Computed values

rhombohedral PbAu3O6 in R-3 by r2SCAN -> net magnetic moment per f.u. 0.00 μB
LaFeGa in C2/m by r2SCAN -> net magnetic moment per f.u. 1.75 μB
tetragonal K2Cd2SnSb in P4mm by r2SCAN -> net magnetic moment per f.u. 0.00 μB
tetragonal Ba2Zn5In3 in P-4m2 by r2SCAN -> net magnetic moment per f.u. 0.59 μB
cubic potassium manganese chloride (KMnCl3) in Pm-3m by r²SCAN+rVV10 -> net magnetic moment per f.u. 0.00 μB
tetragonal RuCoSi3 in P-4c2 by PBE -> net magnetic moment per f.u. 0.00 μB
half-Heusler TaIrSn by r2SCAN -> net magnetic moment per f.u. 0.00 μB
orthorhombic CdTi2O5 in Cmcm by r2SCAN -> net magnetic moment per f.u. 0.00 μB
monoclinic Ga5O6 in P2/m by r2SCAN -> net magnetic moment per f.u. 0.00 μB
CoP in Pnma by r2SCAN -> net magnetic moment per f.u. 0.29 μB
Bi4SnTe7 in P-3m1 by HSE06+D3 -> net magnetic moment per f.u. 0.00 μB
Y6Ag2S in P21/c by r2SCAN -> net magnetic moment per f.u. 1.66 μB
orthorhombic Y3InSe6 in Cmc21 by r²SCAN+rVV10 -> net magnetic moment per f.u. 0.00 μB
rock-salt chromium nitride in Fm-3m by PBEsol (remark: not the ground state) -> net magnetic moment per f.u. 1.73 μB
orthorhombic TaCo5 in Cmmm by optB88-vdW -> net magnetic moment per f.u. 4.70 μB
rhombohedral LuB in R-3m by r²SCAN+rVV10 -> net magnetic moment per f.u. 0.00 μB